DFT results

Zn3S2Se [P-4m2] by MACE-MPA-0 (machine-learned potential) => conventional cell volume 256.0 Å³, number of formula units Z 2
Cu₂SnS₃ (dicopper tin trisulfide) [Imm2] by PET-MAD-S 1.6 (machine-learned potential) => conventional cell volume (12 atoms) 240.0 Å³
AuBiCs₃Rb₂Sb [R3m] by BEEF-vdW => conventional cell volume (hexagonal axes, 24 atoms) 1155 Å³
RbAsF₆ (rubidium hexafluoroarsenate) [R3̄] by GGA-PBE (remark: doubtful) => conventional cell volume (hexagonal axes, Z = 3) 447.3 Å³
AlIrTaTi [F4̄3m] by r²SCAN (remark: not the ground state) => conventional cell volume (Z = 4) 251.4 Å³
Au₂Pd₆Pt [C2/m] by GGA-PBEsol => conventional cell volume 271.8 Å³, number of atoms in the cell 18, volume per atom 15.10 Å³
As₁₆Ba₁₂HfNa₁₅ [P1] by r²SCAN+rVV10 => conventional cell volume (44 atoms) 1236 Å³
MgPt₂Si₂Y [P3̄m1] by GGA-PBEsol => conventional cell volume 102.7 Å³, number of formula units Z 1
BaGaKMgS₄ [I4̄] by r²SCAN => conventional cell volume (16 atoms) 409.6 Å³, volume per atom 25.60 Å³
OPaTe [P4/nmm] by r²SCAN => conventional cell volume (Z = 2) 140.3 Å³
Al₂As₃Ga₂Sb [Fmm2] by GGA-PBEsol => conventional cell volume 775.8 Å³, number of atoms in the cell 32
PtRhW₆ [P4/mmm] by PET-OMat-S (machine-learned potential) => conventional cell volume 126.1 Å³, number of formula units Z 1
Co₃Pt [I4/mmm] by GGA-PBEsol => conventional cell volume (Z = 4) 187.8 Å³, volume per atom 11.74 Å³
V3Si [Fm-3m] by GGA-PBE => conventional cell volume (16 atoms) 207.7 Å³, volume per atom 12.98 Å³
NiSiSrZn [R3m] by r²SCAN => conventional cell volume (hexagonal axes, 12 atoms) 238.5 Å³
BeHgS₂ [Pmc2₁] by AM05 => conventional cell volume (Z = 2) 153.2 Å³, volume per atom 19.15 Å³